Calculated properties

According to r2SCAN meta-GGA, ordered In₀.₂₅Al₀.₇₅Sb (P4̄3m) has a hole polaron binding energy (Fröhlich model) of 5 meV and a large-polaron binding energy for electrons of 4 meV. According to r2SCAN meta-GGA, Mg₂GeO₄ (Fd3̄m) has a hole polaron binding energy (Fröhlich model) of 334 meV and a large-polaron binding energy for electrons of 124 meV. At the r2SCAN meta-GGA level, Ba₅Nb₄O₁₅ (P3̄m1) shows a hole polaron binding energy (Fröhlich model) of 446 meV and a large-polaron binding energy for electrons of 218 meV. According to r2SCAN meta-GGA, stannite Ag₂ZnSnS₄ has a hole polaron binding energy (Fröhlich model) of 25 meV and a large-polaron binding energy for electrons of 11 meV. At the r2SCAN meta-GGA level, olivine-type Ca₂SiS₄ shows a hole polaron binding energy (Fröhlich model) of 134 meV and a large-polaron binding energy for electrons of 104 meV. At the r2SCAN meta-GGA level, SrSiO₃ (P1̄) shows a hole polaron binding energy (Fröhlich model) of 492 meV and a large-polaron binding energy for electrons of 149 meV.